Within PBE, PbZnSeTe in R3m is found to have a volume of the conventional unit cell (hexagonal axes, 12 atoms) of 416.8 Å³. InGa₃N₃As in Cm was studied in PBEsol, where its volume of the conventional unit cell equals 234.2 Å³, its number of formula units Z equals 2 and its volume per atom equals 14.64 Å³. Within PET-OMat-S (machine-learned potential), rock-salt neptunium monophosphide is found to have a volume of the conventional unit cell (8 atoms) of 175.8 Å³. Within PBEsol, Ta2CN in Cm is found to have a volume of the conventional unit cell of 349.8 Å³, a number of formula units Z of 8 and a volume per atom of 10.93 Å³. Within r2SCAN, Pd₈AuTe₂ in C2/m is found to have a volume of the conventional unit cell (22 atoms) of 371.6 Å³ and a volume per atom of 16.89 Å³. Within PBE, TiTa2Os4RhB2 in P4/mbm is found to have a volume of the conventional unit cell of 266.6 Å³ and a number of atoms in the cell of 20. Within MACE-MPA-0 (machine-learned potential), Ca₂CoPO₆ in Fm3̄m is found to have a volume of the conventional unit cell (Z = 4) of 415.6 Å³. Within r2SCAN, Sr₁₀Mg₅W₃Mo₂O₃₀ in I4/m is found to have a volume of the conventional unit cell of 1234 Å³ and a number of formula units Z of 2. Ge(SO₄)₂ (germanium(IV) sulfate) in C2/c was studied in r²SCAN+rVV10, where its volume of the conventional unit cell equals 564.5 Å³, its number of formula units Z equals 4 and its volume per atom equals 12.83 Å³. Within SCAN, B2 ScCu is found to have a volume of the conventional unit cell (Z = 1) of 33.52 Å³. Sr₂Hf₇O₁₆ in R3̄ was studied in r2SCAN, where its volume of the conventional unit cell (hexagonal axes, 75 atoms) equals 939.0 Å³ and its volume per atom equals 12.52 Å³. Within r²SCAN+rVV10, Lu(OH)₂Cl in P2₁/m is found to have a volume of the conventional unit cell of 134.9 Å³, a number of atoms in the cell of 12 and a volume per atom of 11.24 Å³. Ag₂AlGaTe₄ in Pc was studied in r2SCAN, where its volume of the conventional unit cell equals 496.4 Å³, its number of formula units Z equals 2 and its volume per atom equals 31.02 Å³. CaY₂Ga₉ in P4/mmm was studied in r2SCAN, where its volume of the conventional unit cell equals 232.0 Å³ and its number of atoms in the cell equals 12. hcp tantalum in P6₃/mmc was studied in AM05, where its volume of the conventional unit cell (2 atoms) equals 36.19 Å³ and its volume per atom equals 18.09 Å³. WTaNbMo₃ in Cmm2 was studied in LDA, where its volume of the conventional unit cell equals 189.6 Å³ and its number of formula units Z equals 2.